r²SCAN predicts that tetragonal Pd2PtTa [I4/mmm] has an ε_2^inter(0.5 eV) of 3.7, an ε_2^inter(0.75 eV) of 14, an ε_2^inter(1 eV) of 15, an ε_2^inter(1.25 eV) of 16, an ε_2^inter(1.5 eV) of 16 and an ε_2^inter(2 eV) of 24.
r²SCAN+U gives tetragonal CoMg14O16V [P4/mmm] (temp. 600 K) a lattice contribution to the thermal conductivity parallel to a of 14 W/mK, a lattice thermal conductivity along [010] of 14 W/mK and a κ_ph ∥ c of 15 W/mK.
r²SCAN+U predicts that stillwellite-(Ce) (BCeO5Si) has a fully spin-polarised energy range at the top of the valence band of 2.23 eV and a spin splitting between the conduction band edges of 0.88 eV.
r²SCAN gives ScTaBe7 [R-3m] a crystal density of 4.96 g/cm^3, a signed distance to the hull of all other phases (positive above) of 15 meV/atom, a cohesive energy of 4.50 eV atom⁻¹ and a N(E_F) of 0.38 per eV per atom.
GGA-PBEsol gives orthorhombic BeS2Zn [Pmn2_1] a bulk modulus K of 87 GPa.
HSE gives trigonal Fe6O [P-31m] a mean density of states in a window of roughly ±0.2 eV centred on E_F of 0.337 states/eV per atom, a spin polarization around the Fermi energy of -42.87 % and a largest atomic spin magnetic moment of 3.166 μ_B.
PET-OMat-S (machine-learned potential) gives orthorhombic Mo2NiRh [Pmm2] a lowest q = 0 optical phonon frequency ν_opt (minus sign if imaginary) of 109.5 cm-1.
r²SCAN predicts that orthorhombic Cu3Ni [Cmmm] has a lattice parameter along the a axis of 5.033 Å, a unit-cell parameter b of 7.020 Å, a c-axis lattice parameter of 2.518 Å, a crystal density of 9.308 g/cm^3 and an average nearest-neighbor distance ⟨d_NN⟩ of 2.500 Å.
r²SCAN predicts that triclinic HfNa2O7Si2 [P-1] has an elastic stiffness constant C45 of 9.7 GPa, an elastic stiffness constant C46 of 25.0 GPa and an elastic stiffness constant C56 of -19.1 GPa.
r²SCAN predicts that CsRbK2V2O7 [C2/m] has an average electron effective mass of 4.10 m_0.
r²SCAN+rVV10 gives C14H11NO3 [P21] a N 2p PDOS per atom integrated over occupied states of 1.9 and a nitrogen 2p band centre (filled states only, valence band top at zero) of -7.81 eV.
r²SCAN gives hexagonal AsHHf [P-6m2] an E_hull of 0.0 meV/atom, a cohesive energy of 4.83 eV atom⁻¹, a crystal density of 10.45 g/cm^3 and a formation energy per atom including spin-orbit coupling of -0.975 eV atom⁻¹.
r²SCAN predicts that orthorhombic Ca2Ga3Pt4 [Cmce] has a main component V_zz of the EFG tensor at Ca of 1.05 ×10²¹ V/m², a Ca-site field-gradient asymmetry parameter of 0.35, an unsigned quadrupole coupling constant (QCC) of Ca of 1.03 MHz and a Ca NQR frequency ν_NQR (highest line) of 0.219 MHz.
r²SCAN predicts that monoclinic Au3CuO8Rb4 [Cm] (P = 2 GPa) (remark: doubtful) has a hole effective mass m_h* harmonically averaged over directions of 2.427 m_0.
HSE12s predicts that the (110) surface of CaY4Rh5 [P4/mmm] (9.6 Å film) (remark: doubtful: it includes the strain energy of another functional's geometry) has a specific surface energy of 1.32 J/m^2.
r²SCAN gives orthorhombic GeIn3O6 [Cmc2_1] a PDOS(E_F) of indium 5s orbitals per eV per atom of In of 0.10, a PDOS(E_F) of indium 5p orbitals per eV per atom of In of 0.054, a PDOS(E_F) of germanium 4s orbitals per eV per atom of Ge of 0.038, a PDOS(E_F) of germanium 4p orbitals per eV per atom of Ge of 0.025 and a PDOS(E_F) of oxygen 2p orbitals per eV per atom of O of 0.049.
r²SCAN+U and HSE06 predicts that rhombohedral B4Cr3LaO12 [R32] has an effective e_33 along the optimum direction of 0.77 C m⁻², a maximum longitudinal piezoelectric strain coefficient of 7.1 pC/N, a maximum shear piezoelectric response d_shear of 17.0 pC/N, an absolute value of the hydrostatic piezoelectric charge coefficient of 0.0 pC/N, a longitudinal g_max of 66.0 mV m/N and a maximum thickness-mode electromechanical coupling coefficient k_t² of 1.8 %.
r²SCAN+D3(BJ) gives rhombohedral S5SeTi3 [R3] a mean atomic volume of 19.6 Å3/atom.
GGA-PBEsol predicts that orthorhombic AlNi [Pmmn] has a lowest q = 0 optical phonon frequency ν_opt (minus sign if imaginary) of 136.6 cm-1, a λ_ep of 0.226 and an electronic mean free path ℓ at 300 K of 12.72 nm.
r²SCAN gives hexagonal AlHNaP [P6_3mc] (P = 5 GPa) a static ε_r of 8.3.
r²SCAN gives orthorhombic LaS2 [Pnma] (temp. 300 K) a κ_L of 2.9 W/mK, a lattice contribution to thermal conductivity in the isotopically pure limit of 2.9 W/mK, a lattice thermal conductivity at a grain size of 100 nm of 2.1 W/mK, a thermal diffusivity α (lattice only) of 1.7 mm²/s, an isochoric heat capacity per unit volume of 1.64 MJ/(m³ K) and an anharmonic phonon line width in % of frequency (heat-capacity-weighted average) of 1.7.
r²SCAN predicts that Y2Ga3 [Fdd2] has an abs. cross section per particle volume (small sphere in water, 400–700 nm) of 15 μm²/μm³ and an abs. cross section per particle volume (small sphere in water, 700–1350 nm) of 4.7 μm²/μm³.
r²SCAN+rVV10 with HSE06 band edges gives substitutional tin on the indium site (Sn_In) in luzonite-type As4Ga3In (Δμ at the growth limit of lowest defect ΔH_f) (remark: further charges may be stable) a defect formation energy E^f for a mid-gap Fermi level of -0.06 eV.
r²SCAN predicts that a disordered solid solution of Ca3SrIrO6 [R-3c] has an average magnitude of the local Ir spin moment (atomic spheres) of 0.46 μ_B and an average magnitude of the local O spin moment (atomic spheres) of 0.05 μ_B.